Calculations on SeO2 in No. 92 with r²SCAN yield a band-gap shift per unit pressure of 120 meV/GPa, a calculated band-gap deformation potential dE_g/d ln V of -2.41 eV, a calculated derivative of the smallest direct gap with respect to ln V of -2.41 eV and a bulk modulus (K) of 20.0 GPa.
Calculations on CaNbRh in No. 129 with r2SCAN+rVV10 yield a 450 nm reflectance of 53 %, a 550 nm reflectance of 61 %, a 633 nm reflectance of 59 % and a 650 nm reflectance of 57 %.
With r2SCAN+U, we obtain for Fe5O8 in No. 12 (at T = 300 K) a third- to second-order force ratio F_3/F_2 in percent at classical thermal displacements of 16, a % of heat-carrying phonon scattering from 4ph processes of 6 and a percentage contribution of tunneling to thermal conductivity of 8.
With r2SCAN, corrected for spin-orbit coupling, we obtain for corundum-type Mg4Ta2O9 in P-3c1 a formation enthalpy of -3.10 eV/atom.
Calculations on a 2D form of Hf2PtS3Se3 in No. 8 (1L) with r2SCAN+D3(BJ) yield a cleaving energy of 0.38 J/m^2.
With r²SCAN, we obtain for the (0 1 0) surface of W3NiB3 in No. 63 (ISPIN = 1) an E_surf of 3.54 J/m^2.
Calculations on LaNiN in No. 131 with BEEF-vdW yield a volume of 16.9 Å³/atom.
Calculations on La4Zn4InGa3 in Pm with PET-OMat-S (machine-learned potential) yield a bulk modulus B_0 of 51 GPa.
With r²SCAN, we obtain for ScPd7P2 in No. 139 a G-modulus of 53.6 GPa, a modulus of elasticity of 145 GPa, a Poisson's ratio ν of 0.36, a density of 9.20 g/cc, a bulk modulus (K) of 169 GPa and a universal elastic anisotropy index of 0.21.
Calculations on Sr2Ni3ZnAs4 in P-4m2 with r²SCAN yield an ε_2 at 0.5 eV excluding the intraband (Drude) term of 62, an ε_2 at 0.75 eV excluding the intraband (Drude) term of 45, an ε_2 at 1 eV excluding the intraband (Drude) term of 24, an ε_2 at 1.25 eV excluding the intraband (Drude) term of 13, an ε_2 at 1.5 eV excluding the intraband (Drude) term of 11 and an ε_2 at 2 eV excluding the intraband (Drude) term of 5.5.
Calculations on Pa2SeCl8 in No. 12 with r2SCAN+rVV10 yield a ΔE(VB1–VB2) of 0.19 eV.
With r²SCAN, we obtain for the (0 0 1) surface of Cs2SiB4O9 in No. 5 an E_surf of 0.75 J/m^2.
Calculations on Zn2GePbP4 in I-4 with HSE yield a calculated direct gap E_g,dir of 1.261 eV.
With r²SCAN, we obtain for FrScF4 in No. 63 a formation enthalpy of -3.86 eV/atom.
Calculations on La3NpO8 in No. 63 with r2SCAN shifted to the HSE06 gap yield a direct optical absorption onset E_onset at 1 μm⁻¹ of 2.99 eV, a calculated onset energy in excess of the band gap E_g of 0.18 eV, a direct optical absorption onset E_onset at 10 μm⁻¹ of 4.03 eV, an optical absorption coefficient for vertical transitions at a wavelength of 589 nm of 0.00 per μm and an ideal solar cell efficiency for a 0.5 μm thick absorber with direct absorption only of 4.2 %.
With r2SCAN+rVV10 shifted to the HSE06 gap, we obtain for ZnInF5·7H2O in No. 2 a long-wavelength refractive index of 1.44, an ε_inf of 2.08, a refractive index at 589 nm of 1.45, a birefringence Δn at long wavelengths of 0.021, a birefringence Δn at 589 nm of 0.021 and a ν_d of 90.
Calculations on Ba2Fe2O5 in No. 40 with HSE yield a calculated minimum direct energy gap of 3.02 eV and a calculated band gap in the presence of spin-orbit coupling of 3.01 eV.
Calculations on YRh4Ge6 in No. 121 with r²SCAN yield an absorptive part ε_2 of the interband dielectric function averaged from 800 to 2500 nm of 16.
With GGA-PBEsol, we obtain for NiAu4Li in No. 123 a calculated band-gap energy of 0.00 eV.
With r2SCAN with HSE06 band edges, we obtain for Nb(W) in monoclinic Sr2CaWO6 a zero-phonon line for electron capture in charge state 0 of 3.23 eV, an E_rel (e⁻ capture at q = 0) of 1.30 eV, a mean energy of the phonons coupled to electron capture by a center of charge 0 of 50 meV, a lower bound to the Huang-Rhys S factor for electron capture at a centre in charge state 0 of 26.0, a classical barrier for electron capture by multiphonon emission at a center of charge 0 of 0.71 eV and a luminescence peak if a centre of charge 0 captures an electron radiatively of 1.93 eV.
Calculations on Sc6Co2Sb in Immm with r²SCAN yield a net magnetic moment μ of 0.00 Bohr magnetons per atom.
Calculations on beta-WB in Cmcm with HSE (remark: without LO-TO splitting) yield a highest phonon wavenumber at q = 0 (without LO–TO splitting) of 670 cm-1.
Calculations on Tl2AsBi in No. 122 with SevenNet-0 (machine-learned potential) yield a bulk modulus B_0 of 31 GPa.
With r2SCAN+rVV10, we obtain for ZnC6H2O4N2·2H2O in No. 2 an elastic constant C11 of 77.5 GPa, an elastic constant C12 of 27.2 GPa, an elastic constant C13 of 51.3 GPa, an elastic constant C22 of 33.5 GPa, an elastic constant C23 of 25.3 GPa and an elastic constant C33 of 94.3 GPa.